Calculated properties

Sb6SeTe8 (space group No. 12)
functional: HSE06+D3
average spacing between adjacent layers: 10.21 Å

Sb6Se2Te7 (space group No. 8)
functional: HSE06+D3
average spacing between adjacent layers: 10.16 Å